Calculated properties

compound  symmetry  system  functional  remark  result
β-PaH3  -  -  r²SCAN  -  imaginary dielectric function ε2 (interband only) at 3 eV 7.4; imaginary dielectric function ε2 (interband only) at 5 eV 8.7
Ag2BeGeSe4  I-4  Ge on Se's site  r2SCAN with HSE06 band edges  -  zero-phonon line for hole capture in charge state -1 1.14 eV; Franck–Condon shift for hole capture at charge -1 0.14 eV; average phonon energy ⟨ħω⟩ for hole trapping at a defect of charge -1 28 meV; lower-bound Huang-Rhys factor for capture of a hole by the defect with charge -1 5.0; classical hole capture barrier (q = -1) 1.78 eV; luminescence peak if a centre of charge -1 captures a hole radiatively 1.00 eV
InAlP2  I-42d  Al vacancy defect (v_Al)  HSE06  -  (+/3+) charge transition level above the VBM 0.53 eV; (+/3+) charge transition level below the CBM 1.83 eV; (3-/2-) charge transition level above the VBM 1.51 eV; (3-/2-) charge transition level below the CBM 0.84 eV
PdInTe2  P-3m1  -  r2SCAN+rVV10  -  heat of formation -0.34 eV/atom
KPdScCl6  P312  -  HSE06  -  calculated smallest valence-to-conduction band separation at the same k-point 2.71 eV
BaMgTe2  Pnma  La atom occupying a Ba lattice site (La_Ba), in the growth environment that most promotes this defect  r2SCAN+rVV10 with HSE06 band edges  -  defect formation enthalpy with the Fermi energy at midgap -0.43 eV
Zr4Al3  P6/mmm  -  r²SCAN  -  root-mean-square Fermi velocity 0.51 ×10⁶ m/s; N(EF) for both spins 0.46 per eV per atom; electron-phonon interaction constant λel-ph 0.30; λtr 0.32; phonon energy at which the cumulative transport electron-phonon coupling reaches half its total 19 meV; phonon energy at which the cumulative resistivity at 77 K reaches 50% of its total 18 meV
amorphous AlBO3/InGaP2 interface  -  -  r²SCAN  a learned potential made the glass; this method failed its lab check  ρ (insulator) 2.265 g cm⁻³; ε∞ of the gate dielectric 2.307
Ca2Pd2Ge  Fdd2  -  r²SCAN  -  a-axis resistivity at 300 K 61 μΩ-cm; ρ (I ∥ b) at 300 K 50 μΩ-cm; resistivity ρc at T = 300 K 250 μΩ-cm
In0.875Al0.125As/InP on InP(001)  -  -  HSE06 with spin–orbit coupling  -  band offset CBM(InP) − CBM(In0.875Al0.125As) 0.295 eV; band offset VBM(In0.875Al0.125As) − VBM(InP) 0.490 eV; calculated band gap Eg of In0.875Al0.125As 0.600 eV; calculated band gap Eg of InP 1.384 eV
Mg2Ag2Bi  P4/mbm  -  r²SCAN  -  unscreened free-electron (Drude) plasma energy 6.92 eV; unscreened plasma energy (minimum over polarisation directions) 6.54 eV; lowest plasmon energy 10.74 eV; localized surface plasmon resonance quality factor −ε1/ε2 at 633 nm 0.88; solar absorptance αs (opaque) 22 %; luminous transmittance of a 10 nm thick film 18 %
Ba4CuZn3Si19  R3c  -  r²SCAN  -  calculated density 3.93 g cm⁻³; formation energy ΔEcp relative to the most competing phases 28 meV per atom; cohesive energy (E_coh) 4.13 eV/atom; DOS(EF) 0.31 per eV per atom
pentlandite Co8FeS8  -  -  r2SCAN with spin–orbit coupling  -  magnetization due to electron spin 0.05 T
LiSi2B  P42/nmc  holes  r2SCAN with spin–orbit coupling  -  maximum power factor per unit relaxation time (PF/τ) for Seebeck magnitudes ≥ 100 μV/K at 300 K 2.1 ×10¹⁰ W/(m K² s)
FeNiGa2  P4/mmm  Al atom occupying a Ga lattice site (Al_Ga), 1 of 16 replaced  r2SCAN+rVV10  -  substitution energy E_sub -0.64 eV
hexagonal diamond Si  -  (11-20) biaxial strain, ε = -2%  spline MEAM (force field)  -  total energy per atom referenced to zero strain 9.638 meV per atom; average in-plane stress (σxx + σyy)/2 (tensile > 0) -3.767 GPa
Y2W2O7  C2/m  -  r2SCAN+U  -  pressure coefficient of the band gap dE_g/dP -4.2 meV/GPa; calculated bandgap volume deformation potential αV 0.81 eV; calculated rate of change of the minimum vertical gap with the natural logarithm of volume 0.97 eV; logarithmic derivative of the magnetic moment with respect to volume 0.25; bulk modulus 193 GPa
Ca2FeTeO6  P-1  -  r2SCAN+U  -  bulk modulus K 137 GPa
BaMnS3  C2/c  -  r²SCAN  -  electric field gradient Vzz at Ba 8.54 ×10²¹ V/m²; asymmetry parameter η of the Ba EFG tensor 0.05; Ba NQCC (absolute value) 48.8 MHz; highest nuclear quadrupole resonance frequency of barium 24.4 MHz; electric field gradient Vzz at Mn -1.35 ×10²¹ V/m²; asymmetry parameter η of the Mn EFG tensor 0.68
SnSbTe4  C2/m  -  r2SCAN+rVV10  -  electric field gradient Vzz at Sn 6.22 ×10²¹ V/m²; asymmetry parameter η of the Sn EFG tensor 0.12; electric field gradient Vzz at Sb 8.04 ×10²¹ V/m²; asymmetry parameter η of the Sb EFG tensor 0.13; Sb NQCC (absolute value) 106 MHz; highest nuclear quadrupole resonance frequency of antimony 31.6 MHz
LiSr2CoN2  P42/mnm  -  r²SCAN  -  VB effective density of states at 300 K 5.2e+20 per cm³; spacing between the uppermost valence band and the next one of like spin 0.00 eV; absolute VBM↑–VBM↓ separation 0.15 eV
BaNb4O11  P6322  electrons  r2SCAN with spin–orbit coupling  -  Seebeck coefficient S at T = 300 K and doping concentration 1e+18 cm⁻³ -648 μV/K; Seebeck coefficient S at T = 300 K and doping concentration 1e+19 cm⁻³ -451 μV/K; Seebeck coefficient S at T = 300 K and doping concentration 1e+20 cm⁻³ -264 μV/K; Seebeck coefficient S at T = 300 K and doping concentration 1e+21 cm⁻³ -122 μV/K
Sc6InAl  P4/mmm  -  r²SCAN  -  imaginary dielectric function ε2 (interband only) at 3 eV 8.3; imaginary dielectric function ε2 (interband only) at 5 eV 6.0
clinopyroxene SrMnGe2O6  -  -  r2SCAN+U  -  shear modulus μ 48.6 GPa; Young's modulus 126 GPa; lateral contraction ratio ν 0.29; calculated density 4.87 g cm⁻³; bulk modulus 100 GPa; universal elastic anisotropy (AU) 0.20
cubic GaN(110) grown on SrMg2N2(0001)  -  -  r2SCAN+rVV10  -  separation work 1.88 J/m²; minimum interfacial distance 2.01 Å; interface dipole Δ 2.00 eV
La2Zr2O7(110) with a TiNb3O6(10-11) overlayer  -  -  r2SCAN+rVV10 with HSE06 band edges  -  band offset VBM(TiNb3O6) − VBM(La2Zr2O7) 2.66 eV; band offset CBM(TiNb3O6) − CBM(La2Zr2O7) -1.54 eV
Nb2Pd  Fmmm  -  r²SCAN  -  electric field gradient Vzz at Nb 3.73 ×10²¹ V/m²; asymmetry parameter η of the Nb EFG tensor 0.66; Nb NQCC (absolute value) 28.9 MHz; highest nuclear quadrupole resonance frequency of niobium 4.64 MHz; electric field gradient Vzz at Pd -2.92 ×10²¹ V/m²; asymmetry parameter η of the Pd EFG tensor 0.01
kotulskite (PdTe)  P63/mmc  -  GGA-PBEsol  -  net magnetization 0.00 μB/atom
C2H4O2SeS  Pc  -  r2SCAN+rVV10  -  heat of formation -0.32 eV/atom
WAl5  P6322  -  r²SCAN  -  real relative permittivity (n² − k²) at 633 nm 19; absorptive part ε2 of the complex permittivity for 633 nm light 29
TlAsSe2  R3m  -  LC-ωPBE+SOC  -  lowest optical-branch frequency at the BZ center (negative for an imaginary mode) -134.3 1/cm
BiGa3(BO3)4  R32  -  r²SCAN  -  Ga NQCC (absolute value) 4.47 MHz; highest nuclear quadrupole resonance frequency of gallium 2.44 MHz